Calculated properties

- monazite LaPO4: PBE+D3 cell volume (Z = 4) 308.6 Å³
- RhTeS2 [R-3m]: DFT (r2SCAN) cell volume (hexagonal axes) 254.2 Å³, number of formula units Z 3